Computed values

| formula | space group | method | result | expt. |
|---|---|---|---|---|
| orthorhombic RaSb₂O₆ | Cmcm | Boltzmann equation in r2SCAN | off-diagonal fraction κ_OD/κ_L at room temperature (BTE, r2SCAN) 7.17 %; highest-to-lowest directional ratio of lattice thermal conductivity κ_l at room temperature obtained by solving the BTE with r2SCAN force constants 2.15; smallest principal value of the lattice thermal conductivity tensor at room temperature from the Boltzmann transport equation with r²SCAN 4.26 W m⁻¹ K⁻¹; average relative linewidth ⟨Γ/ω⟩ at room temperature from the r2SCAN phonon Boltzmann equation 1.30 %; r2SCAN direction-averaged lattice thermal conductivity κ_L at room temperature 5.98 W m⁻¹ K⁻¹ | - |
| clinopyroxene ZnSiO3 | C2/c | Boltzmann equation in r2SCAN | off-diagonal fraction κ_OD/κ_L at room temperature (BTE, r2SCAN) 17.40 %; highest-to-lowest directional ratio of lattice thermal conductivity κ_l at room temperature obtained by solving the BTE with r2SCAN force constants 2.53; smallest principal value of the lattice thermal conductivity tensor at room temperature from the Boltzmann transport equation with r²SCAN 2.19 W m⁻¹ K⁻¹; average relative linewidth ⟨Γ/ω⟩ at room temperature from the r2SCAN phonon Boltzmann equation 3.09 %; average lattice thermal conductivity at room temperature from the Boltzmann transport equation with r2SCAN 3.31 W m⁻¹ K⁻¹; isotropically averaged lattice contribution to the thermal conductivity for a crystallite size of 20 nm at room temperature (DFT, r2SCAN) 2.2 W m⁻¹ K⁻¹ | - |
| monoclinic B₄C (boron carbide) | Cm | Boltzmann equation in r2SCAN | off-diagonal fraction κ_OD/κ_L at room temperature (BTE, r2SCAN) 0.21 %; highest-to-lowest directional ratio of lattice thermal conductivity κ_l at room temperature obtained by solving the BTE with r2SCAN force constants 1.16; smallest principal value of the lattice thermal conductivity tensor at room temperature from the Boltzmann transport equation with r²SCAN 144.21 W m⁻¹ K⁻¹; average relative linewidth ⟨Γ/ω⟩ at room temperature from the r2SCAN phonon Boltzmann equation 0.18 %; r2SCAN direction-averaged lattice thermal conductivity κ_L at room temperature 154.91 W m⁻¹ K⁻¹ | B4C (R-3m): thermal conductivity = 27 W/(m K) (ceramic, 298 K, typical recommended value) |
| orthorhombic MnScGaS₄ | Pnma | Boltzmann equation in r2SCAN | off-diagonal fraction κ_OD/κ_L at room temperature (BTE, r2SCAN) 11.00 %; average relative linewidth ⟨Γ/ω⟩ at room temperature from the r2SCAN phonon Boltzmann equation 2.60 % | - |